In2SnF4 (indium tin fluoride) in I4/mmm, #139 by LDA → unit-cell volume (14 atoms) 240.4 Å³
intermetallic FeCoNi3Pt3 in C2/m, #12 by HISS → unit-cell volume (Z = 2) 217.5 Å³
VCuAs in P4/nmm by PET-OMat-S (machine-learned potential) → unit-cell volume (Z = 2) 87.17 Å³
Ruddlesden-Popper Ba2ZrO4 in I4/mmm by LDA → unit-cell volume 226.4 Å³, number of formula units Z 2
Ga2TeS in P6_3mc, #186 by PET-OMAD-S+D3(BJ) (machine-learned potential) → unit-cell volume 192.7 Å³, number of formula units Z 2
intermetallic RhPt2In4 in C2/m, #12 by PBEsol → unit-cell volume (14 atoms) 286.5 Å³, volume per atom 20.46 Å³
NaCa4As3 (sodium calcium arsenide) in P1, #1 by r²SCAN → unit-cell volume 440.0 Å³, number of atoms in the cell 16
LuCrSeS in R3m by r²SCAN → unit-cell volume (hexagonal axes, 12 atoms) 324.6 Å³
PbAuBiSe3 in P21/m by PET-OMat-S (machine-learned potential) → unit-cell volume (Z = 2) 347.2 Å³
Y3ScO6 (yttrium scandium oxide) in Ia-3, #206 by r2SCAN+rVV10 → unit-cell volume 1123 Å³, number of atoms in the cell 80
Rb2YScSe4 (rubidium yttrium scandium selenide) in P2/m, #10 by PBEsol → unit-cell volume 225.0 Å³, number of formula units Z 1
Hf2TaTiO8 (hafnium tantalum titanium oxide) in P-4m2, #115 by MACE-MPA-0 (machine-learned potential) → unit-cell volume 130.5 Å³, number of atoms in the cell 12
intermetallic Pt8Zn3 in C2/m, #12 by PBEsol → unit-cell volume (Z = 2) 321.5 Å³
K4Pb2P2BrCl in Immm by PBE (remark: doubtful: the k-mesh, or the interpolation on it, may be too coarse) → unit-cell volume (20 atoms) 712.9 Å³
CsRbCu4Cl4I2 in Pm, #6 by HSE06 → unit-cell volume 355.0 Å³, number of formula units Z 1
HfZrO4 (hafnium zirconium oxide) in I4_1/a, #88 by MACE-MPA-0+D3(BJ) (machine-learned potential) → unit-cell volume 271.5 Å³, number of atoms in the cell 24, volume per atom 11.31 Å³
NaAgLi2Se2 (sodium silver lithium selenide) in P-4m2, #115 by revTPSS → unit-cell volume (Z = 1) 124.5 Å³, volume per atom 20.75 Å³
Mo2AsS2 in P2_1/m, #11 by r²SCAN → unit-cell volume 172.5 Å³, number of atoms in the cell 10, volume per atom 17.25 Å³
SrF4 (strontium fluoride) in P4/nmm, #129 by HSE06 → unit-cell volume 159.5 Å³, number of formula units Z 2
TiMoTe4 in Pmn21 by rev-vdW-DF2 → unit-cell volume (Z = 2) 315.7 Å³
Pb4SnTe5 (lead tin telluride) in R-3m, #166 by PET-OMat-S (machine-learned potential) → unit-cell volume (hexagonal axes, Z = 3) 1050 Å³
ZrTiO4 in Pmmn by PBE → unit-cell volume (12 atoms) 130.4 Å³
Pb2ScTaO6 (lead scandium tantalum oxide) in P4/mmm, #123 by r²SCAN → unit-cell volume 134.9 Å³, number of formula units Z 1
intermetallic Au5Al3 in Cmmm, #65 by r²SCAN → unit-cell volume (16 atoms) 262.9 Å³
La4Zn2TaVO12 in P-1, #2 by r²SCAN → unit-cell volume 254.2 Å³, number of formula units Z 1, volume per atom 12.71 Å³
intermetallic TaCo6Ag5 in Cmmm, #65 by EAM (force field) (remark: doubtful: it relaxed to a cell whose proportions differ from the given one's by over 8%) → unit-cell volume (Z = 2) 343.1 Å³, volume per atom 14.29 Å³
rock-salt LaP by PET-OMAD-S (machine-learned potential) → unit-cell volume 215.4 Å³, number of formula units Z 4
InAl3P4 (indium aluminum phosphide) in I-42m, #121 by GFN1-xTB (tight binding) → unit-cell volume (16 atoms) 361.7 Å³
MgPbS2 (magnesium lead sulfide) in P4/mmm, #123 by LDA → unit-cell volume 88.37 Å³, number of formula units Z 1
Sc6IrTe2 (scandium iridium telluride) in P-62m, #189 by r²SCAN → unit-cell volume (Z = 1) 199.2 Å³
In3GaP2As2 in P3m1, #156 by MS2 → unit-cell volume 204.8 Å³, number of formula units Z 1, volume per atom 25.60 Å³
Rb4RuO4 (rubidium ruthenium oxide) in C2/m, #12 by r²SCAN → unit-cell volume (18 atoms) 383.1 Å³